Task: estimate the r²SCAN+rVV10 and r²SCAN result for Cd$_3$HgSe$_4$ (Pmn2$_1$).
Answer: max. longitudinal piezo coefficient e 0.33 C/m², maximum longitudinal piezoelectric coefficient d$_{33}$* 8.3 pC/N, maximum shear piezoelectric charge constant 14.4 pC/N, absolute value of the hydrostatic piezoelectric charge coefficient 0.8 pC/N, max. longitudinal piezo voltage constant g 72.6 mV m/N and highest thickness coupling coefficient k_t² 1.2 %

Task: estimate the r2SCAN meta-GGA result for Ca4Al6O12(SO4) (I-4).
Answer: max. longitudinal piezo coefficient e 0.39 C/m², maximum longitudinal piezoelectric coefficient d$_{33}$* 4.5 pC/N, maximum shear piezoelectric charge constant 9.0 pC/N, absolute value of the hydrostatic piezoelectric charge coefficient 0.0 pC/N, max. longitudinal piezo voltage constant g 67.0 mV m/N and highest thickness coupling coefficient k_t² 1.7 %